Calculated properties

We ran r2SCAN on TiTa2Nb2 (C2/m) and found that its 3d-projected electron count per Ti site in the occupied bands is 2.8, its centroid of the occupied Ti 3d PDOS (E_F = 0) is -1.22 eV, its 5d-projected electron count per Ta site in the occupied bands is 4.0, its centroid of the occupied Ta 5d PDOS (E_F = 0) is -1.74 eV, its 4d-projected electron count per Nb site in the occupied bands is 4.4 and its centroid of the occupied Nb 4d PDOS (E_F = 0) is -1.60 eV. We ran r2SCAN on La5Zn2Ga (I4/mcm) and found that its 4s-projected electron count per Ga site in the occupied bands is 1.2, its centroid of the occupied Ga 4s PDOS (E_F = 0) is -5.75 eV, its 4p-projected electron count per Ga site in the occupied bands is 2.2 and its centroid of the occupied Ga 4p PDOS (E_F = 0) is -1.19 eV. When Li2ZrF6 (C2/c) is calculated with r2SCAN, the 4d-projected electron count per Zr site in the occupied bands is 1.4, the centroid of the occupied Zr 4d PDOS (E_VBM = 0) is -2.96 eV, the 2p-projected electron count per F site in the occupied bands is 5.6 and the centroid of the occupied F 2p PDOS (E_VBM = 0) is -1.68 eV. When C6H16F2N2O6SU (P-1) is calculated with r2SCAN+rVV10, the 5f-projected electron count per U site in the occupied bands is 2.6, the centroid of the occupied U 5f PDOS (E_VBM = 0) is -1.62 eV, the 2p-projected electron count per C site in the occupied bands is 3.0, the centroid of the occupied C 2p PDOS (E_VBM = 0) is -3.84 eV, the 2p-projected electron count per O site in the occupied bands is 4.7 and the centroid of the occupied O 2p PDOS (E_VBM = 0) is -2.31 eV.